Calculated properties

Calculations on ZrIrAuIn (F-43m) with optB86b-vdW yield a cell volume V (Z = 4) of 293.4 Å³ and a volume per atom of 18.34 Å³.
With r2SCAN meta-GGA, we obtain for olivine-type SnMg2Se4 a cell volume V (Z = 4) of 710.1 Å³.
With r2SCAN meta-GGA, we obtain for PtLa2Si3 (C222_1) a cell volume V (Z = 4) of 523.4 Å³ and a volume per atom of 21.81 Å³.
With PET-OMat-S (machine-learned potential), we obtain for FeIr3Zn2 (Cmmm) a cell volume V (24 atoms) of 331.2 Å³ and a volume per atom of 13.80 Å³.
Calculations on AlInP2 (P-4m2) with r2SCAN meta-GGA yield a cell volume V of 184.0 Å³ and a number of formula units Z of 2.
With MACE-MPA-0 (machine-learned potential), we obtain for InDySe2 (R-3m) a cell volume V (hexagonal axes, Z = 3) of 351.7 Å³.
With WC, we obtain for AlGa2P2Sb (P3m1) a cell volume V of 138.6 Å³ and a number of formula units Z of 1.
With r2SCAN meta-GGA, we obtain for SnPt3La2 (P6_3/mmc) a cell volume V of 291.7 Å³ and a number of formula units Z of 2.
Calculations on Sn3Zn2HgP6 (P-4m2) with PET-MAD-S 1.6 (machine-learned potential) yield a cell volume V (Z = 1) of 283.0 Å³.
With r2SCAN meta-GGA, we obtain for CdAuCsSe2 (Cmme) a cell volume V (Z = 4) of 628.9 Å³.
With r2SCAN meta-GGA, we obtain for AlGa4InN6 (Cm) a cell volume V (24 atoms) of 283.9 Å³.
With DFT (PBEsol), we obtain for Sr2CrHfO6 (Fm-3m) a cell volume V of 488.6 Å³ and a number of atoms in the cell of 40.
Calculations on Zr3Te (Pm-3m) with r2SCAN meta-GGA yield a cell volume V (Z = 1) of 87.60 Å³.
With PET-OMat-S (machine-learned potential), we obtain for Na2ClI (I-42d) a cell volume V of 598.2 Å³ and a number of formula units Z of 4.
Calculations on SnB2O4 (Pbcn) with r2SCAN meta-GGA yield a cell volume V of 323.1 Å³ and a number of atoms in the cell of 28.
Calculations on Y4B (P2/m) with r2SCAN meta-GGA yield a cell volume V (30 atoms) of 826.2 Å³.
Calculations on BiAu5 (P2/m) with BEEF-vdW yield a cell volume V of 124.2 Å³ and a number of formula units Z of 1.
With MACE-MPA-0 (machine-learned potential), we obtain for Ga2CuTi6 (P-62m) a cell volume V of 145.4 Å³, a number of atoms in the cell of 9 and a volume per atom of 16.16 Å³.
With r²SCAN+U, we obtain for Co3Li2F8 (P4_332) a cell volume V of 602.2 Å³ and a number of atoms in the cell of 52.
With DFT (PBEsol), we obtain for Cd8PdNi3 (Pm-3m) a cell volume V of 230.4 Å³, a number of formula units Z of 1 and a volume per atom of 19.20 Å³.
Calculations on MgNiO2 (P4/mmm) with MACE-MPA-0 (machine-learned potential) yield a cell volume V (4 atoms) of 38.57 Å³ and a volume per atom of 9.643 Å³.
With DFT-LDA, we obtain for Cd2SSe (P4/mmm) a cell volume V of 82.85 Å³, a number of formula units Z of 1 and a volume per atom of 20.71 Å³.
Calculations on ReKRb2O4 (I-4) with r2SCAN meta-GGA yield a cell volume V of 321.1 Å³ and a number of atoms in the cell of 16.
With r²SCAN+rVV10, we obtain for CsPd2Bi2 (C2/m) a cell volume V of 305.8 Å³ and a number of atoms in the cell of 10.